MnCoNi2 (Pmmm) / DFT (PBE) / volume of the unit cell 45.84 Å³ / number of formula units Z 1 / volume per atom 11.46 Å³
BaRh2Ga (R-3m) / r²SCAN+D3(BJ) / unit cell volume (hexagonal axes) 280.9 Å³ / number of formula units Z 3
NaSrLaI6 (P-31c) / r2SCAN meta-GGA / unit cell volume 809.6 Å³ / number of formula units Z 2 / volume per atom 44.98 Å³
Mn3Ni (P63/mmc) / MEAM (force field) / volume of the conventional unit cell (8 atoms) 96.84 Å³ / volume per atom 12.11 Å³
SrInCrF6 (P-31c) / PBE+U / unit-cell volume 310.5 Å³ / number of formula units Z 2
HfTiSe4 (P2/m) / rVV10 / volume of the unit cell 144.7 Å³ / number of atoms in the cell 6
AuCdSn2 (P-3m1) / vdW-DF-cx / unit-cell volume (4 atoms) 100.9 Å³
corundum-type Ga2O3 / MACE-MPA-0 (machine-learned potential) / unit cell volume (hexagonal axes) 298.8 Å³ / number of formula units Z 6 / volume per atom 9.960 Å³
TiCd5 (Cmmm) / r2SCAN meta-GGA / cell volume V 243.8 Å³ / number of atoms in the cell 12
Si4Ge3Sn (Pm) / HSEsol+SOC / conventional cell volume (8 atoms) 178.1 Å³ / volume per atom 22.26 Å³
ZrVO4 (C2/c) / r²SCAN+U / volume of the unit cell (Z = 4) 250.8 Å³
Cs2MgSnTe4 (I-42m) / r²SCAN+rVV10 / volume of the conventional unit cell (16 atoms) 618.9 Å³
Ir4Zn3Si (I4/mmm) / r²SCAN+SOC / conventional cell volume 212.4 Å³ / number of atoms in the cell 16
FeNi3Be2 (P4/mmm) / r2SCAN meta-GGA / volume of the unit cell 57.06 Å³ / number of formula units Z 1 / volume per atom 9.510 Å³
Mo3Ga2B2 (Immm) / DFT (PBEsol) / unit-cell volume 172.0 Å³ / number of atoms in the cell 14
Ti3MoRh (Cmcm) / r2SCAN meta-GGA / cell volume V 308.2 Å³ / number of atoms in the cell 20 / volume per atom 15.41 Å³
CaYIrGa (Amm2) / r2SCAN meta-GGA / unit cell volume (8 atoms) 185.6 Å³
Ba8PdAu4 (R-3m) / r2SCAN meta-GGA / unit cell volume (hexagonal axes, 39 atoms) 1748 Å³
InB3Sb2As2 (Amm2) / r2SCAN meta-GGA / cell volume V (16 atoms) 311.9 Å³
Mg17RhAl11 (Cm) / r2SCAN meta-GGA / conventional cell volume (Z = 2) 1118 Å³
Ni7PdCu2Ag2 (P1) / EAM (force field) / volume of the conventional unit cell (12 atoms) 152.7 Å³
ZrFeP (P4/nmm) / r2SCAN meta-GGA / cell volume 88.68 Å³ / number of formula units Z 2 / volume per atom 14.78 Å³
Hf3TiW8 (R3m) / DFT (PBE) / unit cell volume (hexagonal axes, 36 atoms) 654.3 Å³ / volume per atom 18.17 Å³
CuTiO2 (R-3m) / PET-OMat-S (machine-learned potential) / cell volume V (hexagonal axes) 138.2 Å³ / number of formula units Z 3